First-principles data

[DFT (PBEsol)] NiTiHfSi3 [Pm]: unit cell volume (6 atoms) = 87.38 Å³
[DFT (PBEsol)] PdWGe [P-62m]: cell volume = 134.2 Å³, number of formula units Z = 3
[r2SCAN meta-GGA] AgBC4P2N2 [Cmm2]: unit cell volume (20 atoms) = 449.2 Å³
[r2SCAN meta-GGA] Pb2NiSr [Cmcm]: conventional cell volume (16 atoms) = 427.0 Å³, volume per atom = 26.69 Å³